Simulation summary

compound & symmetry & case & functional & result & experiment \\
\hline
In3BN2P2 & P-4m2 & - & DFT-PBEsol & lowest zone-center optical phonon frequency (negative if imaginary) 67.91 cm^-1; direction-averaged CLTE at 300 K 4.071 ppm/K; Grüneisen parameter at 300 K 0.698; C$_p$ at 300 K 160.96 J/(mol K); 298.15 K entropy 184.40 J/(mol K) & - \\
Ag$_2$AlBSe$_4$ & I$\bar{4}$, no. 82 & - & DFT-r2SCAN & direction-averaged CLTE at 300 K 7.371 ppm/K; Grüneisen parameter at 300 K 0.892; C$_p$ at 300 K 179.84 J/(mol K); 298.15 K entropy 280.56 J/(mol K) & - \\
CrC & Fm-3m & +1.6% biaxial strain in the (110) plane & PBEsol+DMFT & γ 11.152 mJ/(mol K²) & - \\
Y$_4$GaSbN & Cmcm, no. 63 & - & DFT-r2SCAN & ΔE$_{hull}$ 85 meV atom⁻¹; E$_{coh}$ per atom 4.94 eV atom⁻¹; DOS(E$_F$) 0.57 per eV per atom; band-structure Sommerfeld coefficient γ$_{band}$ 9.38 mJ/(mol K²); mass density 5.54 g/cc; E$_{form}$ (SOC) -1.135 eV atom⁻¹ & - \\
ZrRuCo$_4$ & F$\bar{4}$3m, no. 216 & - & PBEsol+DMFT & γ 78.60 mJ/(mol K²) & - \\
KBiF4 & Pnma & element: F & r2SCAN, harmonic, at constant volume & harmonic phonon specific heat C$_{ph}$ at 298 K using the r2SCAN functional 136.8 J/(mol K) & - \\
Ca$_2$MgRuO$_6$ & C2/m, no. 12 & - & DFT-r2SCAN & ΔE$_{hull}$ 19 meV atom⁻¹; E$_{coh}$ per atom 5.28 eV atom⁻¹; DOS(E$_F$) 0.42 per eV per atom; band-structure Sommerfeld coefficient γ$_{band}$ 9.9 mJ/(mol K²); mass density 4.40 g/cc & - \\
vanadyl molybdate (VMoO5) & Cm, no. 8 & - & r2SCAN+U & Cv (T = 50 K) 15.4 J/(mol K); Cv (T = 100 K) 49.0 J/(mol K); Cv (T = 200 K) 99.4 J/(mol K); Cv (T = 298 K) 126.7 J/(mol K); Cv (T = 600 K) 158.2 J/(mol K); Cv (T = 1000 K) 168.0 J/(mol K) & - \\
Ce$_2$N$_2$H & P$\bar{3}$m1, no. 164 & - & DFT-r2SCAN & ΔE$_{hull}$ 15 meV atom⁻¹; E$_{coh}$ per atom 5.36 eV atom⁻¹; DOS(E$_F$) 1.08 per eV per atom; band-structure Sommerfeld coefficient γ$_{band}$ 12.80 mJ/(mol K²); mass density 6.63 g/cc & - \\
Ba4Cu3Ge20 & Pm-3n & - & DFT-r2SCAN & ΔE$_{hull}$ 0.0 meV atom⁻¹; E$_{coh}$ per atom 3.93 eV atom⁻¹; DOS(E$_F$) 0.31 per eV per atom; band-structure Sommerfeld coefficient γ$_{band}$ 19.7 mJ/(mol K²); mass density 5.97 g/cc & - \\
L12 trinickel aluminide (Ni3Al) & - & - & PBEsol+DMFT & γ 20.024 mJ/(mol K²) & Sommerfeld coefficient 10.74 ×10⁻⁴ k_B/K per atom for Ni3Al (Cu3Au type, zero field, fit with T^2 ln T spin-fluctuation term, heat capacity) \\
AuGaTe3 & P-1 & - & r2SCAN+rVV10 & ΔE$_{hull}$ 81 meV atom⁻¹; E$_{coh}$ per atom 3.02 eV atom⁻¹; DOS(E$_F$) 0.04 per eV per atom; band-structure Sommerfeld coefficient γ$_{band}$ 0.45 mJ/(mol K²); mass density 7.19 g/cc; E$_{form}$ (SOC) -0.143 eV atom⁻¹ & - \\